{"formula": "Rb6Tl3AsP2", "sg": "C2", "xc": "hybrid DFT (HSE06)", "remark": "doubtful: it includes the strain energy of another functional's geometry", "energy of mixing from Rb2TlAs and Rb2TlP in the Amm2 structure [meV/atom]": 0.148}